Compound & Space group & Theory & Mean atomic volume [A^3/atom] \\
\hline
Co$_5$RuGa$_6$ & No. 65 & DFT-r2SCAN & 11.9 \\